1. Cs2Ru3Rh3As5 [No. 44]: r2SCAN+rVV10 cell volume (26 atoms) 563.2 Å³
2. AgF2 [No. 71]: vdW-DF-cx cell volume (6 atoms) 84.30 Å³
3. Au4In5Sn3 [No. 121]: MACE-MPA-0 (machine-learned potential) cell volume (24 atoms) 608.4 Å³
4. La4Y2O9 [No. 156]: PBEsol cell volume (Z = 1) 226.2 Å³, volume per atom 15.08 Å³
5. Pd5SiAs [No. 123]: r2SCAN cell volume 106.3 Å³, number of atoms in the cell 7
6. Hg2SnGeAs4 [No. 82]: MS-B86bl cell volume 435.3 Å³, number of atoms in the cell 16, volume per atom 27.21 Å³
7. NaC [No. 142]: PBEsol cell volume (32 atoms) 564.0 Å³, volume per atom 17.62 Å³
8. La4CdGa3 [Cm]: r2SCAN cell volume 465.3 Å³, number of atoms in the cell 16
9. Nb3TeSe [No. 42]: r2SCAN+D3(BJ) cell volume (60 atoms) 1251 Å³
10. B1 MgTe: TPSS cell volume 212.2 Å³, number of formula units Z 4
11. RbCs3BrICl2 [P4/mmm]: PBE cell volume 392.4 Å³, number of formula units Z 1
12. MnBeB3 [No. 10]: r2SCAN cell volume (10 atoms) 76.10 Å³
13. Rb4NaH5 [No. 166]: r2SCAN cell volume (hexagonal axes) 723.9 Å³, number of formula units Z 3
14. CoVO4 [Cmmm]: PBEsol cell volume 107.8 Å³, number of atoms in the cell 12
15. Ag3HgAsO4 [No. 1]: r2SCAN cell volume 139.0 Å³, number of atoms in the cell 9
16. PdNiGeSi [No. 31]: PBEsol cell volume 111.2 Å³, number of atoms in the cell 8
17. ZrZn3 [No. 221]: LDA cell volume (Z = 1) 61.72 Å³
18. SrPtS2O [No. 63]: r2SCAN cell volume (Z = 4) 395.2 Å³, volume per atom 19.76 Å³
19. Co7PtPd6 [No. 123]: MACE-MPA-0 (machine-learned potential) cell volume (14 atoms) 188.0 Å³, volume per atom 13.43 Å³
20. In2BP2As [No. 8]: HSE06 cell volume (Z = 2) 249.9 Å³
21. Rb2Y2NpO6 [No. 12]: r2SCAN cell volume 416.5 Å³, number of formula units Z 2
22. KYSSe [R3m]: HISS cell volume (hexagonal axes, Z = 3) 327.8 Å³
23. Ba2Zr7O16 [No. 148]: r2SCAN cell volume (hexagonal axes, 75 atoms) 988.5 Å³
24. Ti4CS [No. 119]: PET-OMat-S (machine-learned potential) cell volume 184.4 Å³, number of atoms in the cell 12, volume per atom 15.37 Å³
25. CsCl-type TlCl: PBEsol cell volume 53.21 Å³, number of atoms in the cell 2
26. SrPbZrVO6 [No. 216]: PET-OMat-S (machine-learned potential) cell volume (40 atoms) 530.5 Å³
27. HgZn3S3Te [No. 156]: LDA cell volume 177.4 Å³, number of formula units Z 1
28. Mg2Pb [No. 225]: r2SCAN+rVV10 cell volume 315.4 Å³, number of atoms in the cell 12
29. CaNb2O6 [No. 12]: r2SCAN (remark: doubtful: the cells may differ in a second way, such as a distortion that only some of them made, so their differences needn't come from the stated change) cell volume (Z = 2) 248.5 Å³
30. Ir2Sn [No. 62]: r2SCAN+SOC cell volume 192.8 Å³, number of formula units Z 4
31. In6Te2Se3S [Cm]: PBE+D3(BJ) cell volume (Z = 2) 746.3 Å³
32. BaHg2Tl2 [No. 136]: r2SCAN cell volume 609.8 Å³, number of formula units Z 4